First-principles data

Q: What does r2SCAN give for a random substitutional alloy of Sc0.25Ga1.75O3 (C2/m)?
A: The mixing energy per atom (ΔE_mix) is 22.3 meV per atom, the Ω (regular solution model) is 0.510 eV per shared site, the theoretical density is 5.58 g cm⁻³ and the relative volume of mixing ΔV_mix/V_Vegard is 0.9 %.

Task: estimate the r2SCAN result for a random substitutional alloy of ZnGe0.75Si0.25N2 (Pna2_1).
Answer: mixing energy per atom (ΔE_mix) 4.8 meV per atom, Ω (regular solution model) 0.103 eV per shared site, theoretical density 5.81 g cm⁻³ and relative volume of mixing ΔV_mix/V_Vegard 0.0 %

Q: What does r²SCAN+rVV10 give for a random substitutional alloy of V0.25Cd0.75S (P6_3mc)?
A: The mixing energy per atom (ΔE_mix) is 38.5 meV per atom, the Ω (regular solution model) is 0.411 eV per shared site, the net magnetic spin moment μ_spin is 0.37 μ_B/atom, the theoretical density is 4.47 g cm⁻³ and the relative volume of mixing ΔV_mix/V_Vegard is 0.9 %.

Q: What does r2SCAN give for a random substitutional alloy of FeNi0.25Pd0.75 (P4/mmm)?
A: The mixing energy per atom (ΔE_mix) is 17.0 meV per atom, the Ω (regular solution model) is 0.181 eV per shared site, the net magnetic spin moment μ_spin is 1.76 μ_B/atom, the theoretical density is 9.52 g cm⁻³ and the relative volume of mixing ΔV_mix/V_Vegard is 0.6 %.

Q: What does r2SCAN give for a random substitutional alloy of Co0.75Mn0.25Pt3 (Pm-3m)?
A: The mixing energy per atom (ΔE_mix) is 3.7 meV per atom, the Ω (regular solution model) is 0.080 eV per shared site, the net magnetic spin moment μ_spin is 0.88 μ_B/atom, the theoretical density is 18.27 g cm⁻³ and the relative volume of mixing ΔV_mix/V_Vegard is 0.1 %.

Q: What does r2SCAN give for a random substitutional alloy of SrGe0.25Si0.75O3 (C2/c)?
A: The mixing energy per atom (ΔE_mix) is 2.5 meV per atom, the Ω (regular solution model) is 0.066 eV per shared site, the theoretical density is 3.83 g cm⁻³ and the relative volume of mixing ΔV_mix/V_Vegard is 0.0 %.

Task: estimate the r²SCAN+rVV10 result for a random substitutional alloy of Ru0.367Hg0.633S (F-43m) (remark: The cell didn't keep the structure that is given, since its atoms moved up to 1.6 Å from their sites, so its values are those of a distorted form).
Answer: mixing energy per atom (ΔE_mix) 101.5 meV per atom, Ω (regular solution model) 0.874 eV per shared site, net magnetic spin moment μ_spin 0.00 μ_B/atom, theoretical density 7.51 g cm⁻³ and relative volume of mixing ΔV_mix/V_Vegard -2.3 %

Q: What does r2SCAN give for a random alloy of Sr0.762Ba0.238TiO3 (Pm-3m)?
A: The mixing energy per atom (ΔE_mix) is 1.5 meV per atom, the Ω (regular solution model) is 0.040 eV per shared site, the theoretical density is 5.32 g cm⁻³ and the relative volume of mixing ΔV_mix/V_Vegard is 0.7 %.

Q: What does r²SCAN+U give for a random substitutional alloy of CaTi0.625V0.375O3 (Pnma)?
A: The mixing energy per atom (ΔE_mix) is 1.9 meV per atom, the Ω (regular solution model) is 0.041 eV per shared site, the theoretical density is 4.12 g cm⁻³ and the relative volume of mixing ΔV_mix/V_Vegard is 0.2 %.

Task: estimate the r2SCAN result for a random substitutional alloy of Zr0.767Sc0.233Si (Cmcm).
Answer: mixing energy per atom (ΔE_mix) 4.3 meV per atom, Ω (regular solution model) 0.048 eV per shared site, theoretical density 5.09 g cm⁻³ and relative volume of mixing ΔV_mix/V_Vegard -0.2 %

Task: estimate the r2SCAN result for a random alloy of ScGe0.233Si0.767 (Cmcm).
Answer: mixing energy per atom (ΔE_mix) 3.4 meV per atom, Ω (regular solution model) 0.038 eV per shared site, theoretical density 3.79 g cm⁻³ and relative volume of mixing ΔV_mix/V_Vegard 0.0 %

Q: What does r2SCAN give for a random substitutional alloy of Sc2Ge1.5Si0.5O7 (C2/m)?
A: The mixing energy per atom (ΔE_mix) is 2.2 meV per atom, the Ω (regular solution model) is 0.066 eV per shared site, the theoretical density is 4.02 g cm⁻³ and the relative volume of mixing ΔV_mix/V_Vegard is -0.2 %.

Task: estimate the r2SCAN result for a random substitutional alloy of Y0.875Gd0.125VO4 (I4_1/amd).
Answer: mixing energy per atom (ΔE_mix) 0.3 meV per atom, Ω (regular solution model) 0.016 eV per shared site, theoretical density 4.40 g cm⁻³ and relative volume of mixing ΔV_mix/V_Vegard 0.0 %

Q: What does r2SCAN give for a random substitutional alloy of Fe1.5Co0.5MnAl (Fm-3m) (remark: The cell didn't keep the structure that is given, since it was strained by 9%, so its values are those of a distorted form)?
A: The mixing energy per atom (ΔE_mix) is 24.8 meV per atom, the Ω (regular solution model) is 0.264 eV per shared site, the net magnetic spin moment μ_spin is 1.84 μ_B/atom, the theoretical density is 6.50 g cm⁻³ and the relative volume of mixing ΔV_mix/V_Vegard is 1.7 %.

Q: What does r2SCAN give for a random substitutional alloy of Zr0.75Nb0.25B2 (P6/mmm)?
A: The mixing energy per atom (ΔE_mix) is 1.2 meV per atom, the Ω (regular solution model) is 0.019 eV per shared site, the theoretical density is 6.27 g cm⁻³ and the relative volume of mixing ΔV_mix/V_Vegard is -0.2 %.

Task: estimate the r2SCAN result for a random substitutional alloy of Pd2Si0.762As0.238 (P-62m).
Answer: mixing energy per atom (ΔE_mix) -6.2 meV per atom, Ω (regular solution model) -0.102 eV per shared site, theoretical density 9.66 g cm⁻³ and relative volume of mixing ΔV_mix/V_Vegard -0.1 %